Calculated properties

| formula | symmetry | theory | remark | magnetic moment [μB/formula unit] |
|---|---|---|---|---|
| Tc₂LaKO₆ | Pmn2₁, no. 31 | HSE06 | - | 0.00 |
| Pb₂RuNaO₆ | P2₁/c, no. 14 | r²SCAN | another spin order may be lower | 1.39 |
| CrNaCs₂F₆ | Fm3̄m, no. 225 | HSE06 | - | 3.0 |
| Sn₂Al₂O₅ | I4/mmm, no. 139 | r2SCAN+rVV10 | - | 0.00 |
| MgPd4 | I4/m | r²SCAN | - | 0.00 |
| Be₂Ni₂P | P3̄m1, no. 164 | r²SCAN | - | 0.00 |
| CaC | C2/m | rev-vdW-DF2 | - | 0.00 |
| Hf(CO3)2 | P63/mmc | r2SCAN+rVV10 | - | 0.00 |
| TiCrNiAl | F-43m | LDA | another spin order may be lower | 2.61 |
| LaFe2GeSi | I4mm | r²SCAN | - | 5.26 |
| BaMn₂As₂ (barium manganese arsenide) | I4/mmm, no. 139 | vdW-DF3-opt2 | in its own antiferromagnetic order | 0.00 |
| Ti3Si4 | Cmcm | r²SCAN | - | 0.00 |
| Sc₃Gd₅O₁₂ | R3̄, no. 148 | r²SCAN | the magnetic order is undecided | 0.00 |
| Ca₃CSe | Pnma, no. 62 | r²SCAN | - | 0.00 |
| Ga₄CdAs₄S | R3m, no. 160 | HSE06 | - | 0.00 |
| Pb₂Pt | Pa3̄, no. 205 | r²SCAN | - | 0.00 |
| TiYS₃ | Cmcm, no. 63 | r²SCAN | - | 0.00 |
| V₄SiSb₂ | I4/mcm, no. 140 | r2SCAN+rVV10 | - | 0.00 |
| NiBaC₂O₆ | R3̄m, no. 166 | PBEsol+SOC | not the ground state | 2.00 |
| InAcLa | P6₃/mmc, no. 194 | r²SCAN | - | 0.00 |
| Co₂ZrAs₂ | I4/mmm, no. 139 | PBEsol+SOC | another spin order may be lower | 1.16 |
| anti-K2NiF4-type Bi₂Ba₄O | - | HSE06 | - | 0.00 |
| Ga₅Os₂Sc | I4/mmm, no. 139 | r²SCAN | - | 0.00 |
| Au₂MgSc | Fm3̄m, no. 225 | r2SCAN+rVV10 | - | 0.00 |